Calculations on monoclinic AlGa₄As₅ (space group No. 8) with MACE-MPA-0 (machine-learned potential) yield a volume of the unit cell of 471.5 Å³ and a number of formula units Z of 2. With GGA-PBEsol, we obtain for Cd2InVO6 (space group C2/m) a volume of the unit cell (Z = 2) of 232.7 Å³ and a volume per atom of 11.63 Å³. Calculations on monoclinic LaBaTeS (space group No. 12) with PET-OMAD-S (machine-learned potential) yield a volume of the unit cell of 506.0 Å³ and a number of atoms in the cell of 16. Calculations on trigonal PbAl₂GeI₂ (space group No. 156) with DFT-LDA yield a volume of the unit cell of 160.4 Å³ and a number of formula units Z of 1. With r²SCAN, we obtain for monoclinic SnSr₃BaS₅ (space group No. 8) a volume of the unit cell of 566.6 Å³ and a number of atoms in the cell of 20. With PET-OMat-S (machine-learned potential), we obtain for monoclinic Ge₂Bi₂S₅ (space group No. 8) a volume of the unit cell (Z = 2) of 465.6 Å³ and a volume per atom of 25.87 Å³. With GGA-PBEsol, we obtain for monoclinic Hg₂Mg₃STe₄ (space group No. 8) a volume of the unit cell of 631.8 Å³, a number of formula units Z of 2 and a volume per atom of 31.59 Å³. With revTPSS, we obtain for cubic SnTe a volume of the unit cell of 252.6 Å³ and a number of formula units Z of 4. With r²SCAN, we obtain for tetragonal In₃P₂As (space group No. 119) a volume of the unit cell (Z = 2) of 319.7 Å³. With r2SCAN+rVV10, we obtain for cubic In₂CuSe₄ (space group No. 227) a volume of the unit cell (56 atoms) of 1326 Å³. With DFT-LDA, we obtain for orthorhombic ZnCd₂Se₂Te (space group No. 71) a volume of the unit cell (Z = 2) of 263.6 Å³. With OFR2, we obtain for tetragonal CuNb₂Hf₂ (space group No. 139) a volume of the unit cell (10 atoms) of 178.6 Å³. Calculations on trigonal PbSn₂SeTe₂ (space group No. 156) with GGA-PBEsol yield a volume of the unit cell (Z = 1) of 181.1 Å³. With r²SCAN, we obtain for millerite (NiS) a volume of the unit cell (hexagonal axes) of 249.7 Å³, a number of formula units Z of 9 and a volume per atom of 13.87 Å³. With GGA-PBE, we obtain for cubic WMgSr₂O₆ (space group No. 225) a volume of the unit cell of 510.3 Å³ and a number of formula units Z of 4. Calculations on orthorhombic LiKBr₂ (space group No. 63) with GGA-PBEsol yield a volume of the unit cell of 461.4 Å³, a number of formula units Z of 4 and a volume per atom of 28.84 Å³. Calculations on orthorhombic Al₂ZnZr (space group No. 65) with GGA-PBEsol yield a volume of the unit cell (Z = 2) of 131.6 Å³ and a volume per atom of 16.45 Å³. With SevenNet-0 (machine-learned potential), we obtain for monoclinic Mg₅Se₂Te₃ (space group No. 8) a volume of the unit cell of 623.2 Å³, a number of atoms in the cell of 20 and a volume per atom of 31.16 Å³. Calculations on monoclinic Co₂O₃ (space group No. 12) with PBE+U yield a volume of the unit cell (Z = 4) of 191.4 Å³. Calculations on tetragonal MgGeSi₂As₄ (space group No. 82) with GGA-PBEsol yield a volume of the unit cell (16 atoms) of 369.3 Å³. With MACE-MPA-0 (machine-learned potential), we obtain for tetragonal SnHfCd₂O₆ (space group No. 87) a volume of the unit cell (20 atoms) of 257.8 Å³. Calculations on orthorhombic Nb₃TiO₈ (space group No. 71) with GGA-PBEsol yield a volume of the unit cell of 272.4 Å³ and a number of atoms in the cell of 24. With PET-MAD-S 1.6 (machine-learned potential), we obtain for Ge3Sn2Si3 (space group Cm) a volume of the unit cell (16 atoms) of 415.0 Å³ and a volume per atom of 25.94 Å³. Calculations on trigonal Al₄PBi₂Sb (space group No. 156) with GGA-PBE yield a volume of the unit cell of 232.4 Å³, a number of formula units Z of 1 and a volume per atom of 29.05 Å³. Calculations on orthorhombic ReWTi (space group No. 63) with r²SCAN yield a volume of the unit cell (Z = 4) of 184.3 Å³ and a volume per atom of 15.36 Å³. With r2SCAN+rVV10, we obtain for monoclinic Zn₂K₂Se₃ (space group No. 15) a volume of the unit cell of 1471 Å³, a number of atoms in the cell of 56 and a volume per atom of 26.26 Å³. With GGA-PBEsol, we obtain for orthorhombic Ir₂Ti₄Si₃Ge (space group No. 38) a volume of the unit cell of 292.3 Å³ and a number of atoms in the cell of 20. With HSE, we obtain for tetragonal PdAu (space group No. 141) a volume of the unit cell of 129.8 Å³, a number of atoms in the cell of 8 and a volume per atom of 16.23 Å³. With PET-OMAD-S (machine-learned potential), we obtain for rhombohedral Hg₅S₂Se₃ (space group No. 160) a volume of the unit cell (hexagonal axes) of 821.7 Å³ and a number of formula units Z of 3. With PET-MAD-S 1.6 (machine-learned potential), we obtain for rhombohedral SnSi₄CGe₄ (space group No. 160) a volume of the unit cell (hexagonal axes) of 610.4 Å³ and a number of atoms in the cell of 30. Calculations on orthorhombic Ni₂Ca₃Ge₃ (space group No. 63) with r²SCAN yield a volume of the unit cell of 634.6 Å³ and a number of formula units Z of 4. Calculations on monoclinic C₁₅H₁₀CsNO₅ (space group No. 4) with r2SCAN+rVV10 yield a volume of the unit cell (64 atoms) of 664.3 Å³ and a volume per atom of 10.38 Å³.